Simulation summary

[DFT-r2SCAN] calcium lanthanum tantalum oxide (Ca2LaTaO6) in Pc: energy above hull = 0.0 meV/atom, cohesive energy = 6.76 eV/atom, density = 6.04 g/cm³, formation energy with spin-orbit coupling = -3.446 eV/atom